SrHf6N4S4 (P2/m) by DFT-r2SCAN => bulk modulus 122 GPa
GdFe2Si2 (I4/mmm) by PET-OMat-S (machine-learned potential) => highest zone-center phonon frequency of the computed cell 408.1 cm⁻¹
Ba2AgSb3 (Fmmm) by r2SCAN+rVV10 => orbital-resolved DOS at EF for Ba 5d (eV⁻¹ per Ba atom) 0.18, orbital-resolved DOS at EF for Ag 4d (eV⁻¹ per Ag atom) 0.026, orbital-resolved DOS at EF for Sb 5s (eV⁻¹ per Sb atom) 0.049, orbital-resolved DOS at EF for Sb 5p (eV⁻¹ per Sb atom) 0.36
HoOs2 (P6_3/mmc) by DFT-r2SCAN => orbital-resolved DOS at EF for Ho 5d (eV⁻¹ per Ho atom) 0.41, orbital-resolved DOS at EF for Os 5d (eV⁻¹ per Os atom) 1.20
RbCuF4 (P2_1/c) by DFT-r2SCAN => magnitude of the Cu quadrupole coupling constant 124 MHz, highest nuclear quadrupole resonance frequency of copper 62.0 MHz
Ba(PF6)F (P-1), Cl substitutional on F (Cl_{F}), lattice site 2i, frac. coords [0.28, 0.59, 0.59] by r2SCAN with HSE06 band edges (remark: further charges may be stable) => ε(2+/1+) − Ev 1.44 eV, Ec − ε(2+/1+) 7.24 eV, ε(1+/0) − Ev 1.86 eV, Ec − ε(1+/0) 6.83 eV
SnBSe3 (P1), at 300 K by r2SCAN+rVV10 => median free path of the heat carriers 36 nm, κ-weighted median phonon speed 1.9 km/s, median lifetime of heat-carrying phonons 18 ps
Ge5O8 (P2_1/c) by DFT-r2SCAN => modulus of elasticity in shear 52 GPa, E 119 GPa
TiNi6Pd (P4/mmm) by DFT-r2SCAN => total magnetic moment per atom 0.24 μ_B/atom
Sr2AgSc2Ge2VO12 (I4_1/acd), temperature: 300 by DFT-r2SCAN => r2SCAN BTE lattice thermal conductivity along c at room temperature 2.00 W/m·K
MgBr2·4H2O (P21/c) by r2SCAN+rVV10 => formation energy per atom -1.26 eV atom⁻¹
SrLaAsO (Pmc2_1) by r2SCAN+rVV10 shifted to the HSE06 gap => zero-frequency electronic refractive index 2.69, electronic dielectric constant 7.25, refractive index n (λ = 589 nm) 2.94, optical anisotropy Δn in the long-wavelength limit 0.300, optical anisotropy Δn (589 nm) 0.483, direct optical absorption onset E_onset at 1 μm⁻¹ 1.02 eV
HoCsS2 (R-3m) by DFT-r2SCAN (remark: not the ground state; doubtful: the cell isn't fully relaxed) => maximum local spin moment 3.766 Bohr magnetons
La8Rh5Ag (I-4), Zr substitutional on La (Zr_{La}) (next to 1 Ag and 2 Rh), 1/16 substitution by DFT-r2SCAN => density of states within about 0.4 eV of the Fermi energy 0.684 states/eV per atom
Ag2CdGeTeSe3 (Cm), Se-on-Te antisite defect (Se_{Te}), at the allowed chemical potentials that minimize its formation energy by r2SCAN+rVV10 with HSE06 band edges => defect formation energy at mid-gap -0.08 eV
Cr2PaMoO8 (C2) by r2SCAN+U => electric field gradient Vzz at Mo -12.0 ×10²¹ V/m², electric field gradient asymmetry η at the molybdenum nucleus 0.77, magnitude of the Mo quadrupole coupling constant 6.41 MHz, highest nuclear quadrupole resonance frequency of molybdenum 1.76 MHz